Simulation summary

| Compound | Symmetry | Case | Functional | Result |
|---|---|---|---|---|
| CoBO$_3$ | No. 167 | point defect S$_\text{O}$, in equilibrium with the phases into which the crystal would decompose | r²SCAN with HSE06 band edges | formation energy in the 0 charge state with the Fermi level at the valence band maximum 7.45 eV |
| GaAl$_3$N$_4$ | No. 8 | - | r2SCAN meta-GGA | κ$_L$ along the highest-κ direction at room temperature (r2SCAN, BTE) 172.89 W/m-K |